N-type carriers in α-gallium sesquioxide in R-3c was studied in r²SCAN with spin–orbit coupling, where its Seebeck coefficient S at T = 600 K and doping concentration 1e+18 cm⁻³ equals -407 μV/K, its Seebeck coefficient S at T = 600 K and doping concentration 1e+19 cm⁻³ equals -217 μV/K and its Seebeck coefficient S at T = 600 K and doping concentration 1e+20 cm⁻³ equals -72 μV/K.
antiperovskite Ce3AlN was studied in DFT (r2SCAN), where its G equals 47.4 GPa, its Young's modulus (Y) equals 107 GPa, its Poisson's ratio σ equals 0.12, its calculated density equals 6.47 g/cm^3, its bulk modulus (K) equals 47.4 GPa and its universal elastic anisotropy index equals 0.03.
Within r²SCAN+rVV10, C5H6O4S3 in C2/c is found to have an energy above the ground-state hull of 157 meV per atom, a cohesive energy Ec of 4.56 eV/atom and a calculated density of 1.86 g/cm^3.
La4AgAu3 in Pm was studied in DFT (r2SCAN), where its ρλ product along the least favorable axis equals 33.1 ×10⁻¹⁶ Ω m².
Within DFT (r2SCAN), the (010) facet of Y5Pb4 in Cmce is found to have a work function Φ of 3.2 eV.
Cu14GaSi in Amm2 was studied in DFT (r2SCAN), where its electronic DOS at the Fermi energy equals 0.32 per eV per atom.
Within r²SCAN+D3(BJ), S substituting for Se (site 3 of 3) in WSe6ICl6 in P-1 (1 in 12) is found to have a lattice parameter a of 6.675 Å, a unit-cell edge length b of 7.387 Å, a cell parameter along the c axis of 7.976 Å, an average distance from the dopant site to its 2 nearest neighbors of 2.211 Å and an atomic volume change ΔΩ/Ω0 of -0.653 %.
Within DFT-PBEsol, Zr3ON in R-3 is found to have a single-crystal elastic constant C33 of 335.9 GPa, a single-crystal elastic constant C44 of 111.6 GPa, a ν_VRH of 0.260, a vL (polycrystal) of 7.010 km/s, a S-wave velocity of the polycrystalline material of 3.991 km/s and a θD from elastic constants of 547.3 K.